DFT results

r2SCAN predicts that AgPd4Se8 in F-43m has an abs. cross section per particle volume (small sphere in water, 400–700 nm) of 17 μm²/μm³ and an abs. cross section per particle volume (small sphere in water, 700–1350 nm) of 4.3 μm²/μm³.